crystal, symmetry, functional, remark, result
CrNiO2, P3m1, AM05, another spin order may be lower, net magnetic moment 4.46 μB per formula unit
Cu16Zn7FeSn8S32, "I-4, #82", DFT-r2SCAN, the magnetic order is undecided, magnetic moment 4.00 μB/formula unit
Sr4BiAsO, "I4mm, #107", r2SCAN+rVV10, -, total spin moment 0.00 μB per formula unit
Ba8Sr7Bi8In8IrO48, "P1, #1", DFT-PBEsol, the magnetic order is undecided, total magnetic moment 2.01 μB/formula unit